Calculated properties

r2SCAN + spin-orbit coupling gives Rb$_{2}$MnFeH$_{6}$ in #164 an orbital moments (spins along c, Mn) of -0.005 μB, an orbital moments (spins along c, Fe) of 0.005 μB, an orbital moments (spins along a, Mn) of 0.006 μB and an orbital moments (spins along a, Fe) of 0.009 μB.
r2SCAN + spin-orbit coupling gives NaCa3RuO6 in R-3c an orbital moments (spins along c, O) of 0.003 μB and an orbital moments (spins along a, O) of 0.003 μB.
r2SCAN + spin-orbit coupling gives MnCrF$_{5}$ in #15 an orbital moments (spins along b, Cr) of -0.027 μB.
r2SCAN + spin-orbit coupling gives Ni$_{2}$Rh$_{6}$Pt in #12 an orbital moments (spins along [0.74 0 1], Ni) of 0.064 μB, an orbital moments (spins along [0.74 0 1], Pt) of 0.024 μB, an orbital moments (spins along b, Ni) of 0.041 μB and an orbital moments (spins along b, Pt) of 0.047 μB.
r2SCAN + spin-orbit coupling gives L12 Fe$_{3}$Al in #221 an orbital moments (spins along a, Fe) of 0.046 μB and an orbital moments (spins along a, Al) of 0.004 μB.
r2SCAN + spin-orbit coupling predicts that Co$_{2}$RhIr in #119 has an orbital moments (spins along c, Rh) of 0.001 μB and an orbital moments (spins along a, Rh) of 0.045 μB.
r2SCAN + spin-orbit coupling predicts that AlVO3 in Pnma has an orbital moments (spins along a, V) of -0.030 μB and an orbital moments (spins along b, V) of -0.030 μB.
r2SCAN + spin-orbit coupling predicts that MnV2Te4 in Fd-3m has an orbital moments (spins along a, Mn) of 0.030 μB, an orbital moments (spins along a, V) of -0.061 μB and an orbital moments (spins along a, Te) of 0.013 μB.
r2SCAN + spin-orbit coupling predicts that Hf$_{6}$MnSn$_{2}$ in #189 has an orbital moments (spins along a, Mn) of -0.045 μB.
r2SCAN + spin-orbit coupling predicts that A15 Cr$_{3}$Ir has an orbital moments (spins along [1 −1 −1], Cr) of 0.011 μB.
r2SCAN + spin-orbit coupling gives Mn$_{4}$GeSe$_{8}$ in #166 an orbital moments (spins along c, Ge) of -0.002 μB.
r2SCAN + spin-orbit coupling predicts that Y2Ni2Pt5Cu in P4/mbm has an orbital moments (spins along c, Cu) of 0.000 μB.
r2SCAN + spin-orbit coupling predicts that Mg2CoO4 in Fd-3m has an orbital moments (spins along [110], O) of 0.002 μB and an orbital moments (spins along c, O) of 0.002 μB.
r2SCAN + spin-orbit coupling gives LaMnRuSi2 in I-4m2 an orbital moments (spins along a, La) of -0.001 μB.
r2SCAN + spin-orbit coupling gives MnCr2HfS6 in R3 an orbital moments (spins along a, Hf) of -0.004 μB.
r2SCAN + spin-orbit coupling predicts that TaCoIrZn in #216 has an orbital moments (spins along b, Co) of 0.054 μB and an orbital moments (spins along a, Co) of 0.048 μB.
r2SCAN + spin-orbit coupling predicts that C$_{18}$H$_{22}$CuN$_{4}$O$_{6}$ in #2 has an orbital moments (spins along [0.03 −0.20 1], Cu) of 0.019 μB and an orbital moments (spins along [0.67 1 −0.26], Cu) of 0.023 μB.
r2SCAN + spin-orbit coupling predicts that VNi$_{7}$As$_{2}$ in #139 has an orbital moments (spins along c, V) of -0.002 μB.
r2SCAN + spin-orbit coupling gives La$_{3}$AlTiS$_{7}$ in #173 an orbital moments (spins along c, La) of -0.005 μB, an orbital moments (spins along c, Ti) of -0.034 μB, an orbital moments (spins along [0.87 1 0], La) of -0.005 μB and an orbital moments (spins along [0.87 1 0], Ti) of -0.022 μB.
r2SCAN + spin-orbit coupling gives TaFe$_{4}$Sn in #216 an orbital moments (spins along a, Ta) of -0.052 μB, an orbital moments (spins along a, Fe) of 0.060 μB and an orbital moments (spins along a, Sn) of 0.004 μB.
r2SCAN + spin-orbit coupling predicts that Y$_{2}$Co$_{2}$SiC in #71 has an orbital moments (spins along [210], Co) of 0.034 μB.
r2SCAN + spin-orbit coupling gives RuPd3Pt4 in I4/mmm an orbital moments (spins along a, Pt) of 0.006 μB.
r2SCAN + spin-orbit coupling gives CoRh$_{4}$Ge$_{2}$ in #166 an orbital moments (spins along c, Co) of 0.099 μB and an orbital moments (spins along a, Co) of 0.101 μB.
r2SCAN + spin-orbit coupling gives FeCo2RhN in P4/mmm an orbital moments (spins along c, N) of 0.004 μB and an orbital moments (spins along a, Co) of 0.059 μB.